Calculated properties

MACE-MPA-0 (machine-learned potential) predicts that germanium carbide (R-3m) (-2.4% biaxial strain in the (0001) plane) has an elastic strain energy of 19.22 meV/atom and a half-trace of the in-plane stress tensor (compression negative) of -10.33 GPa. r²SCAN predicts that ZrTaC2 (P4/mmm) has a formation energy per atom of -0.91 eV per atom. PBEsol+DMFT at 600 K with no U on the anions and a fixed double counting, paramagnetic gives KCo2S2 (I4/mmm) (double counting: fixed, kelvin: 600) a paramagnetic DMFT band gap of 0.0 eV, a DMFT mass enhancement of 2.3, a DMFT Sommerfeld coefficient C_el/T per formula unit of 64.5 mJ/(mol K²), a largest long-time local moment (z component, paramagnetic DMFT) of 1.0 Bohr magnetons and a largest instantaneous local magnetic moment along one axis from DMFT of 1.69 Bohr magnetons. r²SCAN predicts that PbSn2GeS4 (Pmc2_1) has a magnetic moment per atom of 0.00 μB per atom. PET-OMat-S (machine-learned potential) gives AgCuSn2 (P-3m1) a second-order elastic constant C44 of 24.13 GPa, a VRH Poisson's ratio of 0.366, a longitudinal sound velocity v_l (polycrystalline) of 3.248 km/s, a polycrystalline transverse sound velocity of 1.494 km/s and a Debye temperature from elastic constants of 179.6 K. r²SCAN gives NaCaP (Amm2) a theoretical VBM–CBM gap of 1.74 eV. PBEsol predicts that RuNbO4 (P2_1/c) has a max. atomic spin moment m_s of 0.214 Bohr magnetons. PBEsol gives cubic perovskite potassium magnesium hydride a lattice parameter along the a axis of 3.968 angstrom, a ρ of 1.765 g/cm^3, a mean nearest-neighbour distance of 2.148 angstrom, a minimum distance from Mg to its nearest neighbors of 1.984 angstrom and a longest Mg–X distance (X = first-shell neighbor) of 1.984 angstrom. As measured, it has a = 4.025 Å (cubic perovskite, 298 K, XRD). PBE predicts that TaCr2 (P6_3/mmc) has a bulk modulus B_0 of 243 GPa. r²SCAN gives Na2CdS2 (I4_1/acd) a volume of 22.9 A^3/atom. WC predicts that zinc-blende AlAs (F-43m) (-2.4% biaxial strain in the (110) plane, other dimensions held) (remark: doubtful: the result may have an error that comes from the set-up or the analysis) has an electron effective mass of 0.31 m_e. Measurements on unstrained AlAs (F-43m) find an electron mass of 0.34 m_e (300 K, density-of-states, per valley). rev-vdW-DF2 predicts that a sheet of MgPb3O4 (I4mm) (2 layers) has an energy of cleavage of 0.24 J/m^2. r2SCAN+rVV10 predicts that CaBr4 (R-3m) has a ρ of 3.24 g/cm^3, an energy above the convex hull of competing phases of 68 meV/atom and a cohesive energy of 2.94 eV per atom. VASP (PBEsol with hybrid band edges) gives a crystal of CuGaSe2 grown at anion share 1, copper share 1 and a temperature of 915 °C, with lithium doping of 10^17.2 per cm³ a log10 of the free hole concentration p in cm⁻³ of 18.51, a log₁₀ of the concentration of compensating charges in cm⁻³ of 20.48 and a supersaturation expressed as a chemical potential difference of -1.11 eV. r2SCAN, harmonic gives Ti2SnB (R-3m) a softest optical mode frequency at the Γ point (r2SCAN, negative for an unstable mode) of 63 cm-1, a highest optical phonon frequency at the Gamma point calculated with r2SCAN without LO/TO splitting of 824 cm-1, an ω_min at cell-doubling q-points (r2SCAN, negative if imaginary) of 38 cm-1, a most negative vibrational frequency with the r2SCAN meta-GGA (0 if all frequencies are real) of 0 cm-1, a highest phonon frequency calculated with r2SCAN of 824 cm-1 and a phonon DOS centroid (r2SCAN) of 306 cm-1. rev-vdW-DF2 gives Hf2NbC2N (I4mm) an average DOS within approximately ±0.2 eV of the Fermi level of 0.283 states/eV per atom.